According to r2SCAN+rVV10 with HSE06 band edges, Sn_Mg in tetragonal Mg₂SnSiAs₄ (I4̄) (2a site, fractional coordinates 0, 0, 0, growth limit where the defect forms most readily) has a formation energy (charge +2, Fermi level at VBM) of -1.07 eV, a formation energy (charge +1, Fermi level at VBM) of 0.13 eV, a formation energy (charge 0, Fermi level at VBM) of 1.48 eV, a formation energy (charge -1, Fermi level at VBM) of 3.50 eV, a formation energy (charge -2, Fermi level at VBM) of 5.20 eV and a formation energy (charge -3, Fermi level at VBM) of 7.62 eV. According to r2SCAN+U+rVV10, triclinic Co₈AlTi₃TcSi₁₆O₅₁ (P1) (remark: the magnetic order is undecided) has a largest atom-resolved magnetic moment of 2.57 μB, a magnetization of 0.22 T and an energy advantage of parallel spin alignment over the best alternative arrangement of 0.0 meV per magnetic atom. At the PBEsol level, Pd_Pt in cubic TiPtCu₄ (F4̄3m) (doped with 25% palladium) shows a DOS within ~0.4 eV of EF of 0.512 states/eV per atom. According to r2SCAN+rVV10, tetragonal Cs₂Yb₂BiAs (P4mm) has an As quadrupolar coupling magnitude of 17.8 MHz and an As NQR frequency ν_NQR (highest line) of 8.89 MHz.